Q: What does rVV10 give for BiSb$_{3}$Te$_{6}$ in Cm?
A: The unit cell volume is 707.5 Å³, the number of formula units Z is 2 and the volume per atom is 35.37 Å³.

Q: What does r2SCAN+rVV10 give for Rb2HfSb2O6 in C2/m?
A: The volume of the conventional unit cell (22 atoms) is 441.1 Å³.

Q: What does PET-OMAD-S (machine-learned potential) give for Hf$_{2}$Mo$_{3}$VC$_{6}$ in P3m1?
A: The unit cell volume (12 atoms) is 126.6 Å³.

Q: What does PBE give for In$_{4}$Al$_{4}$AsP$_{3}$Sb$_{4}$ in R3m?
A: The cell volume (hexagonal axes, 48 atoms) is 1374 Å³ and the volume per atom is 28.62 Å³.

Task: estimate the r2SCAN result for CaNiPd$_{3}$O$_{8}$ in R-3m.
Answer: cell volume (hexagonal axes) 521.0 Å³, number of formula units Z 3 and volume per atom 13.36 Å³

Q: What does LDA give for PtB in P-3m1?
A: The unit cell volume is 44.74 Å³ and the number of atoms in the cell is 4.

Task: estimate the MACE-MPA-0 (machine-learned potential) result for HfZrCuAuSn4 in Pmm2.
Answer: volume of the conventional unit cell (8 atoms) 167.3 Å³

Q: What does r2SCAN give for K$_{2}$BaCu$_{4}$F$_{16}$ in P422?
A: The volume of the unit cell (23 atoms) is 365.0 Å³.

Task: estimate the PBEsol result for Ru$_{3}$TiAl$_{2}$ in P-3m1.
Answer: unit cell volume 80.96 Å³, number of formula units Z 1 and volume per atom 13.49 Å³

Task: estimate the PET-OMat-S (machine-learned potential) result for Hf$_{4}$Ir in Ibam.
Answer: volume of the unit cell 427.0 Å³, number of formula units Z 4 and volume per atom 21.35 Å³

Task: estimate the PBEsol result for NiCuAsO in P4/nmm.
Answer: conventional cell volume (8 atoms) 120.6 Å³ and volume per atom 15.08 Å³

Task: estimate the PBE0 result for Cs2CdSn3Se8 in P212121.
Answer: unit cell volume 2073 Å³ and number of formula units Z 4

Q: What does PET-OMat-S (machine-learned potential) give for TaTiRu$_{2}$Co$_{2}$ in Imm2?
A: The cell volume (Z = 2) is 167.2 Å³ and the volume per atom is 13.93 Å³.

Q: What does r2SCAN+rVV10 give for antiperovskite Sc3AlC in Pm-3m?
A: The unit cell volume is 90.75 Å³, the number of atoms in the cell is 5 and the volume per atom is 18.15 Å³.

Task: estimate the PBEsol result for SrAs$_{2}$S$_{4}$ in P1.
Answer: cell volume 174.7 Å³ and number of atoms in the cell 7

Task: estimate the B1WC result for InAl$_{3}$P$_{4}$ in Pmm2.
Answer: cell volume V 170.4 Å³ and number of formula units Z 1